{"formula": "CaMg2As2", "sg": "P-3m1", "xc": "LDA", "conventional cell volume [Å³]": 112.0, "number of formula units Z": 1}